DFT results

Within r²SCAN, Al1 Au1 La1 in Pnma, orthorhombic is found to have a K0 of 68 GPa.
Within r²SCAN, CuZn in P213 is found to have a K0 of 125 GPa. In the lab, CuZn (Pm-3m) shows a bulk modulus of 116.1 GPa (298 K, adiabatic, from single-crystal elastic constants, ultrasonic).
Within r²SCAN, Ga2 O6 Sr3 in R-3, rhombohedral is found to have a K0 of 98 GPa.
Within r2SCAN+rVV10, Ba2 Ca1 Mg2 O16 Si4 Sr3 in P3m1, trigonal is found to have a K0 of 115 GPa.
SrAg2ZnSn in Imm2 was studied in r²SCAN, where its K0 equals 59 GPa.
Within r²SCAN, Ca1 La1 Pt1 in P4/mmm, tetragonal is found to have a K0 of 51 GPa.
Within r2SCAN+rVV10, B1 Se2 in P2_1/c, monoclinic is found to have a K0 of 17 GPa.
Cd1 Nd1 Tl1 in P6_3/mmc, hexagonal was studied in r²SCAN, where its K0 equals 59 GPa.
Within r2SCAN+rVV10, orthorhombic GeS in Pnma, orthorhombic is found to have a K0 of 31 GPa. Experiment gives it a bulk modulus of 40.7 GPa (alpha-SnS type).
α-Ta3P was studied in r²SCAN, where its K0 equals 231 GPa.
monoclinic CaSi2O5 was studied in optB86b-vdW, where its K0 equals 169 GPa. As measured, it has a bulk modulus of 178.2 GPa (titanite structure, A2/a, isothermal, high-pressure phase, K' fixed at 4, high-pressure X-ray diffraction).
Within r²SCAN, Ca5 Ga4 In1 in P4/mmm, tetragonal is found to have a K0 of 41 GPa.
Cu1 Rh1 Si2 Sr1 in I-4m2, tetragonal was studied in r²SCAN, where its K0 equals 94 GPa.
Mg3 O4 V1 in Cmmm, orthorhombic was studied in r2SCAN+U, where its K0 equals 172 GPa.
Within PBEsol, Cu4 Ru1 Ta1 in F-43m, cubic is found to have a K0 of 226 GPa.
Within r²SCAN, Ba3 Pt2 Sn7 in Cmmm, orthorhombic is found to have a K0 of 56 GPa.